orthorhombic Al6Co6Ti (Immm), +2% (001) biaxial strain; PBEsol+DMFT; largest lasting magnetic moment of any d shell in the paramagnetic regime 0.490 μB; maximum equal-time d-shell moment 1.690 μB; quasiparticle mass enhancement 1/Z 1.647
trigonal NiPd2Te6 (P-31m), point defect V_Pd^0, calculated in a cell of 27 atoms; PBEsol+DMFT; largest lasting magnetic moment of any d shell in the paramagnetic regime 0.087 μB; maximum equal-time d-shell moment 1.019 μB
L12 Ni3Ge (Pm-3m); PBEsol+DMFT; largest lasting magnetic moment of any d shell in the paramagnetic regime 0.079 μB; maximum equal-time d-shell moment 1.004 μB; quasiparticle mass enhancement 1/Z 1.555
α-Ti (P63/mmc); PBEsol+DMFT; largest lasting magnetic moment of any d shell in the paramagnetic regime 0.139 μB; maximum equal-time d-shell moment 1.680 μB; quasiparticle mass enhancement 1/Z 1.211
ZrNbCN (Pmma); PBEsol+DMFT; largest lasting magnetic moment of any d shell in the paramagnetic regime 0.027 μB; maximum equal-time d-shell moment 1.645 μB; quasiparticle mass enhancement 1/Z 1.040
TaVS5 (P-1); PBEsol+DMFT; largest lasting magnetic moment of any d shell in the paramagnetic regime 0.793 μB; maximum equal-time d-shell moment 1.958 μB; quasiparticle mass enhancement 1/Z 1.648
Mn5Co (P-62m); PBEsol+DMFT; largest lasting magnetic moment of any d shell in the paramagnetic regime 0.434 μB; maximum equal-time d-shell moment 2.076 μB; quasiparticle mass enhancement 1/Z 1.528
Ba2HfNbO6 (Fm-3m), +3% biaxial strain in the (111) plane; PBEsol+DMFT; largest lasting magnetic moment of any d shell in the paramagnetic regime 0.499 μB; maximum equal-time d-shell moment 1.485 μB; quasiparticle mass enhancement 1/Z 1.620
triclinic CrSi4P4 (P1), point defect V_Si^0 (site 4 of 4), calculated in a cell of 36 atoms; PBEsol+DMFT; largest lasting magnetic moment of any d shell in the paramagnetic regime 3.520 μB; maximum equal-time d-shell moment 3.706 μB
orthorhombic Ni2LaAs2 (Fmmm); PBEsol+DMFT; largest lasting magnetic moment of any d shell in the paramagnetic regime 0.059 μB; maximum equal-time d-shell moment 0.974 μB; quasiparticle mass enhancement 1/Z 1.196
monoclinic VMo2Se6 (Cm); PBEsol+DMFT; largest lasting magnetic moment of any d shell in the paramagnetic regime 0.362 μB; maximum equal-time d-shell moment 1.840 μB; quasiparticle mass enhancement 1/Z 1.274
hexagonal CrC2 (P6/mmm); PBEsol+DMFT (remark: not the ground state); largest lasting magnetic moment of any d shell in the paramagnetic regime 2.961 μB; maximum equal-time d-shell moment 3.353 μB